Calculated properties

1. cubic TlY3 in Pm-3m, No. 221: HSE06 unit cell volume (4 atoms) 116.2 Å³
2. cubic VCuLa2S6 in Fm-3m, No. 225: SevenNet-0 (machine-learned potential) unit cell volume 784.9 Å³, number of formula units Z 4
3. orthorhombic InGa3PNBi2 in Pmm2, No. 25: PBEsol unit cell volume (Z = 1) 185.4 Å³, volume per atom 23.17 Å³
4. tetragonal HgCs2SiSe4 in I-42m, No. 121: r2SCAN unit cell volume 524.5 Å³, number of formula units Z 2
5. YAgSe2 in P-3m1: PBEsol unit cell volume 91.64 Å³, number of atoms in the cell 4
6. rhombohedral ZnPO3 in R3, No. 146: SevenNet-0+D3(BJ) (machine-learned potential) unit cell volume (hexagonal axes, Z = 6) 434.8 Å³
7. Bi4FeAl3O12 in R3c: r²SCAN+U unit cell volume (hexagonal axes, Z = 6) 1382 Å³
8. rhombohedral GaAlBaB2O7 in R3, No. 146: PBEsol unit cell volume (hexagonal axes) 546.1 Å³, number of atoms in the cell 36, volume per atom 15.17 Å³
9. LuHI2 in P63/mmc: HSE06+D3 (remark: doubtful: the cell may not be fully relaxed) unit cell volume 209.1 Å³, number of atoms in the cell 8
10. trigonal Zr2HfSe6 in P-3m1, No. 164: LDA unit cell volume 199.3 Å³, number of formula units Z 1, volume per atom 22.14 Å³
11. tetragonal NbAs (niobium arsenide) in I41md, No. 109: MACE-MPA-0 (machine-learned potential) unit cell volume 139.6 Å³, number of formula units Z 4, volume per atom 17.46 Å³
12. tetragonal PtZrGe2 in P4/nmm, No. 129: LDA unit cell volume (Z = 2) 133.9 Å³